Simulation summary

Ta2CrFe (Fm-3m), +1% biaxial strain in the (001) plane by PBEsol+DMFT => coefficient of the T-linear term in the electronic heat capacity 5.944 mJ/(mol K²)
PaNbO5 (Pbcm), element: O by r²SCAN, harmonic => upper bound over lower bound of the lowest forbidden phonon frequency range (DFT-r2SCAN, 1 if there is none) 1, r2SCAN zero-point vibrational energy 62.9 meV atom⁻¹, r2SCAN vibrational entropy at 298 K 149.1 J/(mol K), mean vibration frequency of oxygen atoms with the r²SCAN meta-GGA 392 1/cm, oxygen mean force constant ⟨F⟩ calculated with r2SCAN 192 N/m, square root of the one-axis MSD of oxygen atoms at 0 K calculated with the r²SCAN functional 0.0614 Å
AlSc3O6 (R-3) by r2SCAN => S_vib(50 K) 3 J/(mol K), S_vib(100 K) 19 J/(mol K), S_vib(200 K) 80 J/(mol K), S_vib(298 K) 143 J/(mol K), S_vib(600 K) 288 J/(mol K), S_vib(1000 K) 409 J/(mol K)
Sc2Ti4O9 (Cc) by r²SCAN+U => S_vib(50 K) 6 J/(mol K), S_vib(100 K) 39 J/(mol K), S_vib(200 K) 146 J/(mol K), S_vib(298 K) 246 J/(mol K), S_vib(600 K) 471 J/(mol K), S_vib(1000 K) 654 J/(mol K)
CuLi2NiO4 (P2/m) by PBEsol+DMFT => coefficient of the T-linear term in the electronic heat capacity 27.512 mJ/(mol K²)
Pt2NiLa3 (Pnma) by r2SCAN => ΔE_hull 22 meV atom⁻¹, E_coh per atom 5.55 eV/atom, total density of states (TDOS) at EF 0.69 per eV per atom, γ_bare 9.84 mJ/(mol K²), mass density 9.60 g/cc, ΔHf (incl. SOC) -0.898 eV/atom
B3P2Sb (P3m1) by PBEsol => lowest zone-center optical phonon frequency (negative if imaginary) 75.32 1/cm, orientation-averaged linear thermal expansion coefficient αL(300 K) 2.977 ppm/K, Grüneisen γ(300 K) 0.621, isobaric heat capacity Cp at T = 300 K 98.70 J/(mol K), entropy at 298.15 K 90.60 J/(mol K)
Chevrel-phase Mo6CeSe8 (R-3) by r2SCAN => ΔE_hull 0.0 meV atom⁻¹, E_coh per atom 4.74 eV/atom, total density of states (TDOS) at EF 0.52 per eV per atom, γ_bare 18.4 mJ/(mol K²), mass density 7.07 g/cc
CuAuF6 (R-3) by r2SCAN => S_vib(50 K) 16.8 J/(mol K), S_vib(100 K) 56.8 J/(mol K), S_vib(200 K) 138.4 J/(mol K), S_vib(298 K) 202.4 J/(mol K), S_vib(600 K) 331.2 J/(mol K), S_vib(1000 K) 430.4 J/(mol K)
RuNi2MgC (P4/mmm) by r2SCAN => ΔE_hull 11 meV atom⁻¹, E_coh per atom 5.10 eV/atom, total density of states (TDOS) at EF 0.12 per eV per atom, γ_bare 1.45 mJ/(mol K²), mass density 7.34 g/cc
GaB2NSb2 (P3m1) by PET-OMAD-S (machine-learned potential) => lowest zone-center optical phonon frequency (negative if imaginary) 61.07 1/cm, orientation-averaged linear thermal expansion coefficient αL(300 K) 6.779 ppm/K, α⊥c(300 K) 10.87 ppm/K, linear thermal expansivity along c at 300 K -1.397 ppm/K, Grüneisen γ(300 K) 1.032, isobaric heat capacity Cp at T = 300 K 115.20 J/(mol K)
L10 RhV by PBEsol+DMFT => coefficient of the T-linear term in the electronic heat capacity 7.366 mJ/(mol K²)